{"compound": "La4S2SbSe", "space_group": "P2/m", "method": "r2SCAN+rVV10", "remark": "metallic, and in good metals electrons carry most of the heat", "bulk over shear modulus": 1.83, "longitudinal sound speed [km/s]": 4.63, "transverse sound speed [km/s]": 2.61, "mean sound speed [km/s]": 2.90, "Debye temperature [K]": 283, "minimum lattice thermal conductivity [W/(m K)]": 0.59}
{"compound": "CaAg2In", "space_group": "Fm-3m", "method": "DFT (r2SCAN)", "remark": "metallic, and in good metals electrons carry most of the heat", "bulk over shear modulus": 3.17, "longitudinal sound speed [km/s]": 3.50, "transverse sound speed [km/s]": 1.65, "mean sound speed [km/s]": 1.85, "Debye temperature [K]": 199, "minimum lattice thermal conductivity [W/(m K)]": 0.49}
{"compound": "C14H8CuN8", "space_group": "Cc", "method": "r2SCAN+rVV10", "bulk over shear modulus": 4.36, "longitudinal sound speed [km/s]": 3.46, "transverse sound speed [km/s]": 1.45, "mean sound speed [km/s]": 1.64, "Debye temperature [K]": 221, "minimum lattice thermal conductivity [W/(m K)]": 0.73}
{"compound": "Rb2Se2Te", "space_group": "Cmc21", "method": "r2SCAN+rVV10", "bulk over shear modulus": 1.59, "longitudinal sound speed [km/s]": 2.77, "transverse sound speed [km/s]": 1.62, "mean sound speed [km/s]": 1.80, "Debye temperature [K]": 164, "minimum lattice thermal conductivity [W/(m K)]": 0.32}
{"compound": "SmCoGa5", "space_group": "P4/mmm", "method": "DFT (r2SCAN)", "remark": "metallic, and in good metals electrons carry most of the heat", "bulk over shear modulus": 1.53, "longitudinal sound speed [km/s]": 4.80, "transverse sound speed [km/s]": 2.84, "mean sound speed [km/s]": 3.14, "Debye temperature [K]": 361, "minimum lattice thermal conductivity [W/(m K)]": 0.87}
{"compound": "S2TbTl", "space_group": "R-3m", "method": "r2SCAN+rVV10", "bulk over shear modulus": 1.75, "longitudinal sound speed [km/s]": 3.68, "transverse sound speed [km/s]": 2.10, "mean sound speed [km/s]": 2.33, "Debye temperature [K]": 235, "minimum lattice thermal conductivity [W/(m K)]": 0.50}
{"compound": "Ba5MnN5", "space_group": "C2/m", "method": "DFT (r2SCAN)", "bulk over shear modulus": 2.06, "longitudinal sound speed [km/s]": 3.48, "transverse sound speed [km/s]": 1.89, "mean sound speed [km/s]": 2.11, "Debye temperature [K]": 216, "minimum lattice thermal conductivity [W/(m K)]": 0.48}
{"compound": "Ti4TaCo5", "space_group": "P4/mmm", "method": "DFT (r2SCAN)", "remark": "metallic, and in good metals electrons carry most of the heat", "bulk over shear modulus": 1.95, "longitudinal sound speed [km/s]": 5.93, "transverse sound speed [km/s]": 3.27, "mean sound speed [km/s]": 3.65, "Debye temperature [K]": 455, "minimum lattice thermal conductivity [W/(m K)]": 1.2}
{"compound": "BiFe(SeO3)3", "space_group": "P212121", "method": "r2SCAN+U", "bulk over shear modulus": 1.90, "longitudinal sound speed [km/s]": 3.90, "transverse sound speed [km/s]": 2.17, "mean sound speed [km/s]": 2.41, "Debye temperature [K]": 290, "minimum lattice thermal conductivity [W/(m K)]": 0.74}
{"compound": "AsCuOPd", "space_group": "P4/nmm", "method": "DFT (r2SCAN)", "remark": "metallic, and in good metals electrons carry most of the heat", "bulk over shear modulus": 4.26, "longitudinal sound speed [km/s]": 3.95, "transverse sound speed [km/s]": 1.67, "mean sound speed [km/s]": 1.89, "Debye temperature [K]": 220, "minimum lattice thermal conductivity [W/(m K)]": 0.62}
{"compound": "AlHf4S8", "space_group": "F-43m", "method": "DFT (r2SCAN)", "remark": "metallic, and in good metals electrons carry most of the heat", "bulk over shear modulus": 2.15, "longitudinal sound speed [km/s]": 4.42, "transverse sound speed [km/s]": 2.37, "mean sound speed [km/s]": 2.65, "Debye temperature [K]": 286, "minimum lattice thermal conductivity [W/(m K)]": 0.67}
{"compound": "Bi2SbTe3", "space_group": "P-3m1", "method": "r2SCAN+rVV10", "remark": "metallic, and in good metals electrons carry most of the heat", "bulk over shear modulus": 1.66, "longitudinal sound speed [km/s]": 2.82, "transverse sound speed [km/s]": 1.63, "mean sound speed [km/s]": 1.81, "Debye temperature [K]": 166, "minimum lattice thermal conductivity [W/(m K)]": 0.32}